Calculated properties

MnRh2Cd4 [P4/mmm, No. 123], on the lattice of MnRh2Ga4 / SevenNet-l3i5 (machine-learned potential) / shear modulus (Hill average) 23.84 GPa / Young's modulus (Hill average) 68.57 GPa / elastic constant C11 275.4 GPa / elastic constant C12 102.1 GPa / elastic constant C13 172.4 GPa / elastic constant C33 227.2 GPa
arsenopyrite-type RuSbTe [P21/c], (100) surface, ending in Te over Ru, from the bulk band edges / HSE06 / surface electron affinity 4.8 eV
Na3TiIr3S8 [R-3m, No. 166] / r2SCAN / volume 19 Å³/atom
NaSr2MnH6 [Fm-3m, No. 225] / r2SCAN / computed least direct gap 1.48 eV
LaCoSn2Bi [P4/mmm, No. 123] / r2SCAN+rVV10 / volume 25 Å³/atom
Na2SrPaF8 [I-4m2] / HSE06 / computed band gap 3.2 eV
TaMoReS6 [Cm, No. 8], atomically thin sheet, 2 layers / HSE06+D3 / cleavage energy 0.4 J/m2
Tl3UF8 [I4/mmm, No. 139] / r2SCAN+U / field gradient Vzz (F) 5.58 ×10²¹ V/m² / field gradient's asymmetry (F) 0.15
C10H15NO3 [P21, No. 4] / r2SCAN+rVV10 / mean Bader charge (C) 0.38 e / mean Bader charge (H) 0.07 e / mean Bader charge (O) -1.19 e / mean Bader charge (N) -1.30 e
WRh2Co [Ama2, No. 40] / SevenNet-0 (machine-learned potential) / shear modulus (Hill average) 60.50 GPa / Young's modulus (Hill average) 168.3 GPa / Poisson's ratio (Hill average) 0.391 / longitudinal speed of sound in a polycrystal 4.981 km/s / transverse speed of sound in a polycrystal 2.106 km/s / elastic Debye temperature 296.6 K
Ni4PdPt3 [I4/mmm] / r2SCAN / lowest optical phonon at the zone centre (negative if imaginary) 54.71 cm⁻¹
Na5MoO4N [Cmcm] / r2SCAN (remark: has imaginary modes; without LO-TO splitting) / highest zone-center phonon 944 cm-1
monoclinic ZrO2 [P21/c, No. 14], Ge on the Zr site paired with an O vacancy / HSE06 / binding energy (positive if they attract) (Fermi level at the host's own trapped hole's level) 0.41 eV / binding energy (positive if they attract) (Fermi level at mid-gap) 0.82 eV / binding energy (positive if they attract) (Fermi level at the conduction band's bottom) 0.82 eV / binding energy (positive if they attract) (between neutral defects) 2.39 eV
Ta7V6 [R-3m, No. 166] / r2SCAN / unscreened plasma energy of free electrons 2.51 eV / least unscreened plasma energy over polarisations 2.14 eV / lowest plasmon 21.52 eV / sunlight absorbed by an opaque piece 38 % / daylight through a 10 nm film 13 % / width of hyperbolic range 0.00 eV
MgRh2Al [P4/mmm, No. 123] / PBEsol+DMFT / largest lasting moment of a d shell in the paramagnet 0.020 μB / largest instantaneous moment of a d shell 1.063 μB / mass enhancement of the quasiparticles 1.090
MnCo2Sn3 [Cmmm], +2% biaxial strain in the (100) plane / PET-OMat-S (machine-learned potential) (remark: without LO-TO splitting) / highest zone-center phonon 236 cm-1